First-principles data

1. MnZnGa2 (space group P4/mmm): r2SCAN mean interband ε″ (800–2500 nm) 42
2. nickel manganese selenide (NiMn2Se4) (space group Fd-3m): r2SCAN ε1 at 633 nm 4.4, ε″(633 nm) 8.7
3. magnesium tin mercury selenide (Mg2SnHg2Se5) (space group R3m): PBEsol D(E) averaged from about 0.2 eV below to about 0.2 eV above EF 0.153 states/eV per atom
4. Ge2Sn3Te10 (space group P-3m1): r2SCAN+rVV10 (remark: doubtful: it relaxed to a cell whose proportions differ from the given one's by over 8%) softest optical mode frequency at q = 0 (negative if unstable) -37.83 cm-1
5. HgCdSTe (space group R3m), +1% biaxial strain in the (0001) plane: Stillinger-Weber (force field) softest optical mode frequency at q = 0 (negative if unstable) 55.59 cm-1
6. copper manganese aluminum telluride (Cu2MnAlTe4) (space group I-42m), at 300 K: r2SCAN+rVV10 percentage ratio of third-order to harmonic forces under classical thermal sampling 23, four-phonon scattering as a percentage of all scattering of heat-carrying phonons 21, percentage of lattice thermal conductivity from wave-like tunnelling 1
7. scandium nickel germanide (ScNiGe) (space group Pnma): r2SCAN+rVV10 shear modulus 71 GPa, E 182 GPa
8. magnesium chloride diammoniate (Mg(NH3)2Cl2) (space group C2/m), Mn_Mg: r2SCAN+rVV10 with HSE06 band edges (remark: The perfect crystal gains by a distortion that a defect or a carrier set off in another calculation, so it is probably unstable at 0 K, and these numbers are for the undistorted form) 0–0 transition energy for electron capture starting from charge state +1 4.46 eV, relaxation energy E_rel (electron capture, initial charge +1) 1.10 eV, average phonon energy for electron capture in charge state +1 58 meV, lower-bound Huang-Rhys factor for capture of an electron by the defect with charge +1 19.0, classical barrier for electron capture by multiphonon emission at a center of charge +1 2.57 eV, emission peak energy for radiative electron capture in charge state +1 3.36 eV
9. manganese boride (Mn3B4) (space group Immm), +2% biaxial strain in the (010) plane: r2SCAN magnetic moment per atom 0.98 μ_B/atom
10. SnGe5SeTe5 (space group P1), Sb substituting for Sn, 1 in 4: r2SCAN (remark: doubtful) ΔE_sub 1.16 eV
11. cesium yttrium beryllium fluoride (CsYBeF6) (space group P21/m): r2SCAN density of states effective mass for electrons 0.93 mₑ, effective conduction band density of states (300 K) 2.3e+19 cm^-3, E_CB2 − E_CB1 0.25 eV, effective hole mass 15 mₑ, density of states effective mass of holes 17 mₑ, hole effective density of states (Nv) at 300 K 1.8e+21 cm^-3
12. cesium iron ruthenium oxide (Cs4FeRuO6) (space group C2): PBEsol with ACBN0's U's average p-shell U value of the most electronegative anion from the ACBN0 functional 4.7 eV
13. molybdenum disulfide (MoS2) (space group P63/mmc): QSGW with the vertex bandgap Eg (QSGW + vertex) 1.21 eV, minimum vertical gap Eg,dir at the vertex-corrected QSGW level 2.21 eV
14. intermetallic Mg3PdAu (space group Cmcm): r2SCAN mean Bader atomic volume of magnesium 6.5 Å^3, mean Bader atomic volume of palladium 32.4 Å^3, mean Bader atomic volume of gold 35.4 Å^3
15. intermetallic MgZr3 (space group I4/mmm): r2SCAN Bader partial charge averaged over Mg sites 1.42 e, Bader partial charge averaged over Zr sites -0.47 e
16. Y4AgSe2S (space group P2/m): r2SCAN shear modulus 35.3 GPa, E 91.7 GPa, Poisson's ratio ν 0.30, theoretical density 5.68 g cm⁻³, modulus of hydrostatic compression 76.4 GPa, universal anisotropy 1.8